Calculated properties

Within DFT-LDA, wurtzite GaAs in P63mc is found to have a volume of the conventional unit cell (4 atoms) of 89.25 Å³ and a volume per atom of 22.31 Å³.
In$_2$GaAs$_2$P in #8 was studied in DFT (PBEsol), where its volume of the conventional unit cell (12 atoms) equals 303.5 Å³ and its volume per atom equals 25.30 Å³.
FeCo3 in P-3m1 was studied in MEAM (force field), where its volume of the conventional unit cell equals 89.81 Å³ and its number of formula units Z equals 2.
Within r2SCAN-L, Zr$_4$GaSiC$_2$ in #187 is found to have a volume of the conventional unit cell (Z = 1) of 132.8 Å³.
Cs$_3$YBr$_6$ in #14 was studied in r2SCAN+rVV10, where its volume of the conventional unit cell (20 atoms) equals 842.6 Å³.
BaNiBr$_6$ in #166 was studied in optB86b-vdW, where its volume of the conventional unit cell (hexagonal axes, 24 atoms) equals 671.5 Å³ and its volume per atom equals 27.98 Å³.
Sc$_3$IrGa$_2$Al$_3$ in #189 was studied in r2SCAN meta-GGA, where its volume of the conventional unit cell equals 158.0 Å³ and its number of atoms in the cell equals 9.
Within r2SCAN meta-GGA, Cs$_3$BS$_3$ in #14 is found to have a volume of the conventional unit cell (28 atoms) of 954.2 Å³ and a volume per atom of 34.08 Å³.
Within r2SCAN meta-GGA, Sm$_3$Ni$_6$Ga$_2$ in #229 is found to have a volume of the conventional unit cell of 711.0 Å³, a number of atoms in the cell of 44 and a volume per atom of 16.16 Å³.
CdInAlO$_4$ in #160 was studied in SevenNet-l3i5 (machine-learned potential), where its volume of the conventional unit cell (hexagonal axes) equals 267.2 Å³, its number of formula units Z equals 3 and its volume per atom equals 12.73 Å³.
Within DFT (PBE), InGaP2 in P3m1 is found to have a volume of the conventional unit cell (4 atoms) of 94.36 Å³.
AgVS$_2$ in #194 was studied in r2SCAN meta-GGA, where its volume of the conventional unit cell equals 138.8 Å³ and its number of atoms in the cell equals 8.
SnGe$_2$SiO$_8$ in #81 was studied in MACE-MPA-0 (machine-learned potential), where its volume of the conventional unit cell equals 215.4 Å³ and its number of formula units Z equals 1.
Within r2SCAN meta-GGA, IrGe in #194 is found to have a volume of the conventional unit cell (Z = 2) of 64.68 Å³.
Within PET-OMAD-S (machine-learned potential), ordered W$_{0.25}$Mo$_{0.75}$ in #71 is found to have a volume of the conventional unit cell of 123.4 Å³ and a number of atoms in the cell of 8.
Ca4PBiBr2 in No. 10 was studied in DFT (PBEsol), where its volume of the conventional unit cell (8 atoms) equals 231.7 Å³.
CaRh2B2C in I4/mmm was studied in r2SCAN meta-GGA, where its volume of the conventional unit cell equals 148.3 Å³, its number of formula units Z equals 2 and its volume per atom equals 12.36 Å³.
pyrite-type CdS2 in Pa-3 was studied in DFT (PBEsol), where its volume of the conventional unit cell equals 248.4 Å³ and its number of atoms in the cell equals 12.
Within DFT (PBE), Mo$_2$NiB in #82 is found to have a volume of the conventional unit cell (32 atoms) of 380.2 Å³.
ordered AlP$_{0.8}$As$_{0.2}$ in #119 was studied in DFT (PBE), where its volume of the conventional unit cell (20 atoms) equals 427.4 Å³.
Within r2SCAN+rVV10, ScInPb$_2$ in #123 is found to have a volume of the conventional unit cell of 101.3 Å³ and a number of atoms in the cell of 4.
Within rVV10, ZrSn$_2$S$_3$Se$_3$ in #156 is found to have a volume of the conventional unit cell (Z = 1) of 225.6 Å³ and a volume per atom of 25.07 Å³.
Within OFR2, B2 HfRu in Pm-3m is found to have a volume of the conventional unit cell (Z = 1) of 33.18 Å³.
α-GeSe was studied in rev-vdW-DF2, where its volume of the conventional unit cell equals 187.6 Å³, its number of atoms in the cell equals 8 and its volume per atom equals 23.45 Å³.
Gd$_4$Mg$_2$Ni$_2$Ag in #65 was studied in r2SCAN meta-GGA, where its volume of the conventional unit cell equals 878.8 Å³ and its number of atoms in the cell equals 36.
Within DFT (PBEsol), Mg$_4$HgTe$_5$ in #166 is found to have a volume of the conventional unit cell (hexagonal axes) of 786.4 Å³ and a number of formula units Z of 3.
Within DFT (PBEsol), HfZr2Zn3 in P4/mmm is found to have a volume of the conventional unit cell (6 atoms) of 105.9 Å³ and a volume per atom of 17.65 Å³.
HfPd2Zn in I4/mmm was studied in r2SCAN meta-GGA, where its volume of the conventional unit cell equals 126.1 Å³, its number of atoms in the cell equals 8 and its volume per atom equals 15.76 Å³.
rutile (TiO$_2$) was studied in DFT-LDA, where its volume of the conventional unit cell (6 atoms) equals 60.69 Å³.
Within r2SCAN meta-GGA, Ti$_2$MoAu in #225 is found to have a volume of the conventional unit cell of 255.8 Å³ and a number of atoms in the cell of 16.
BaCoSi$_2$O$_6$ in #15 was studied in r2SCAN+U, where its volume of the conventional unit cell (Z = 8) equals 1138 Å³.
Within r2SCAN+D3(BJ)-ATM, Ag$_3$Pt$_4$Zn in #139 is found to have a volume of the conventional unit cell of 248.8 Å³, a number of formula units Z of 2 and a volume per atom of 15.55 Å³.